LuRu4B4 (I41/acd)
functional: r²SCAN
unit cell volume: 820.1 Å³
number of formula units Z: 8
volume per atom: 11.39 Å³

cubic HgCo₂S₄ (Fd3̄m, cubic)
functional: r²SCAN
unit cell volume: 956.5 Å³
number of atoms in the cell: 56
volume per atom: 17.08 Å³

rhombohedral TiNbZrS₃Se₃ (R3, rhombohedral)
functional: r2SCAN+D3(BJ)
unit cell volume (hexagonal axes): 582.2 Å³
number of formula units Z: 3

rhombohedral Ga₂GeSi₂Te₃ (R3m, rhombohedral)
functional: optB86b-vdW
unit cell volume (hexagonal axes): 667.9 Å³
number of atoms in the cell: 24

hexagonal Nd₃Fe₃Sb₇ (P6₃/m, hexagonal)
functional: GGA-PBE
cell volume (26 atoms): 644.3 Å³
volume per atom: 24.78 Å³

trigonal Mo₂S₂SeTe (P3m1, trigonal)
functional: rev-vdW-DF2
cell volume V: 122.2 Å³
number of formula units Z: 1

Zr3HfO8 (Amm2)
functional: GGA-PBEsol
cell volume V: 264.5 Å³
number of formula units Z: 2

monoclinic ordered In₀.₆₂₅Al₀.₁₂₅Ga₀.₂₅N (Cm, monoclinic)
functional: GGA-PBEsol
cell volume (32 atoms): 438.3 Å³
volume per atom: 13.70 Å³

monoclinic MnBe₂Sb (P2₁, monoclinic)
functional: r2SCAN+rVV10
unit-cell volume: 704.2 Å³
number of atoms in the cell: 48

NaAsSe2 (Pbca)
functional: GGA-PBEsol
volume of the conventional unit cell: 1637 Å³
number of atoms in the cell: 64

cubic Ga₄PAs₃ (P4̄3m, cubic)
functional: GFN1-xTB (tight binding)
cell volume: 188.8 Å³
number of formula units Z: 1

monoclinic Cs₂AlVTe₄ (C2, monoclinic)
functional: r2SCAN+rVV10
volume of the unit cell (16 atoms): 640.3 Å³
volume per atom: 40.02 Å³

tetragonal Mg₂GePbP₄ (I4̄, tetragonal)
functional: r²SCAN
unit cell volume (Z = 2): 386.1 Å³

rhombohedral dialuminum triselenide (Al₂Se₃) (R3̄c, rhombohedral)
functional: HSE06
unit-cell volume (hexagonal axes, 30 atoms): 611.5 Å³

orthorhombic Cu₂GeTeSe₂ (Imm2, orthorhombic)
functional: r2SCAN+rVV10
unit-cell volume (Z = 2): 274.1 Å³
volume per atom: 22.84 Å³

orthorhombic Ti₂BO (Cmcm, orthorhombic)
functional: r²SCAN
unit cell volume (16 atoms): 160.0 Å³

Ag2Zn (Fmmm)
functional: GGA-PBEsol
cell volume V (12 atoms): 188.0 Å³

Sc4RhCu2In (R-3m)
functional: r²SCAN
volume of the unit cell (hexagonal axes, 24 atoms): 438.2 Å³
volume per atom: 18.26 Å³

rhombohedral Li₂Be₃GeN₄ (R3m, rhombohedral)
functional: r²SCAN
unit cell volume (hexagonal axes): 266.1 Å³
number of atoms in the cell: 30

ZrTi2WC4 (C2/m)
functional: PET-OMat-S (machine-learned potential)
unit cell volume (Z = 2): 174.3 Å³

tetragonal Hf₂MoSi₂ (P4/mbm, tetragonal)
functional: LDA
unit cell volume: 159.8 Å³
number of formula units Z: 2
volume per atom: 15.98 Å³

tetragonal La₄BiTe₇ (P4̄m2, tetragonal)
functional: r2SCAN+rVV10
cell volume (12 atoms): 383.8 Å³

monoclinic TaWMo₃ (Cm, monoclinic)
functional: GGA-PBEsol
unit cell volume (Z = 2): 158.0 Å³

BiRuFe2O6 (R3)
functional: SevenNet-l3i5 (machine-learned potential)
cell volume V (hexagonal axes, Z = 3): 368.6 Å³
volume per atom: 12.29 Å³